Computed values

Na2UO2(P2O7) (Pna21), sodium-site vacancy (VNa), Wyckoff position 4a (0.03, 0.02, 0) | r2SCAN with HSE06 band edges (remark: further charges may be stable) | no-phonon line energy for electron trapping by the defect in charge state 0: 2.77 eV | reorganization energy for electron capture by the q = 0 defect: 1.10 eV | average vibrational quantum for electron capture by a centre of charge 0: 87 meV | Huang–Rhys factor S (lower bound, electron capture, q = 0): 12.7 | classical electron capture barrier for charge state 0: 0.63 eV | peak emission energy Eem for electron capture at charge 0 (if radiative): 1.66 eV